Computed values

r2SCAN predicts that SrLa₉Al₂N₈ (space group P4mm, tetragonal) has a unit cell volume of 409.4 Å³, a number of atoms in the cell of 20 and a volume per atom of 20.47 Å³.